Simulation summary

When CuCr2O7 in P1 (element: Li) is calculated with r2SCAN+U, the average Li insertion potential is 3.83 V and the Li insertion capacity is 94 mAh/g.

When CaNiMnO5 in P-1 (element: Li) is calculated with r2SCAN+U, the average Li insertion potential is 3.43 V and the Li insertion capacity is 57 mAh/g.